We ran PBEsol+DMFT on ScCo2Sn (space group P4/mmm) (P4/mmm order with 67% unlike pairs) and found that its electronic heat capacity coefficient γ is 20.712 mJ/(mol K²).

When FeCuP (space group P4/nmm, No. 129) is calculated with PBEsol+DMFT, the electronic heat capacity coefficient γ is 4.686 mJ/(mol K²).

We ran PBEsol+DMFT on TiAuIn2 (space group P4/mmm) (-1.2% uniaxial strain along [001]) and found that its electronic heat capacity coefficient γ is 6.116 mJ/(mol K²).

When delta-Ni₂Al₃ (space group P-3m1, No. 164) is calculated with PBEsol+DMFT, the electronic heat capacity coefficient γ is 3.510 mJ/(mol K²).

We ran PBEsol+DMFT on W₄Ru₃Ni (space group Fmmm, No. 69) and found that its electronic heat capacity coefficient γ is 15.120 mJ/(mol K²).

We ran PBEsol+DMFT on Ru3Pd3Al5Sn (space group Cmm2) (-1% biaxial strain in the (001) plane) and found that its electronic heat capacity coefficient γ is 6.82 mJ/(mol K²).

When RuCoAl (space group Cmcm) is calculated with PBEsol+DMFT, the electronic heat capacity coefficient γ is 43.56 mJ/(mol K²).

When Ti₄Ru₂Fe₄Ir₂Zn₃Ga (space group Fmm2, No. 42) is calculated with PBEsol+DMFT, the electronic heat capacity coefficient γ is 97.14 mJ/(mol K²).